Ni(NO3)2 (nickel nitrate) (Pa-3); r2SCAN+U; magnetisation 0.23 T
KBa2Os3O12 (R-3m); r2SCAN meta-GGA; magnetisation 0.046 T; spin polarisation at Fermi level -95 %
PdRe2O8 (P-3); r2SCAN+rVV10; magnetisation 0.13 T
CsAgPuCl6 (P-31c); r2SCAN+U; magnetisation 0.14 T
EuB2H6 (C2/m); r2SCAN meta-GGA; magnetisation 1.06 T
La2MgN (Imma); r2SCAN+rVV10; magnetisation 0.022 T; spin polarisation at Fermi level 13 %
CeCr4Am3O12 (Pm); r2SCAN+U; magnetisation 0.96 T; spin polarisation at Fermi level 100 %
Mn6Ge2P (P-62m); r2SCAN meta-GGA; magnetisation 1.72 T; spin polarisation at Fermi level -16 %
V5Ru6Zn (Cmmm); r2SCAN meta-GGA; magnetisation 0.16 T; spin polarisation at Fermi level 59 %
YCr2MoO6 (R3); r2SCAN+U; magnetisation 0.31 T
FeRhCu (P4/nmm); r2SCAN meta-GGA; magnetisation 1.21 T; spin polarisation at Fermi level -50 %
La3AlSn3 (C2/m); r2SCAN meta-GGA; magnetisation 0.028 T; spin polarisation at Fermi level -3 %
La4Mg7Si6 (C2/m); r2SCAN meta-GGA; magnetisation 0.022 T; spin polarisation at Fermi level 25 %
MnH10C8O12 (P-1); r2SCAN+U+rVV10; magnetisation 0.20 T
RbLiPuBr5 (C2/c); r2SCAN+U; magnetisation 0.20 T
MoMnFe2 (F-43m); r2SCAN meta-GGA; magnetisation 1.37 T; spin polarisation at Fermi level 43 %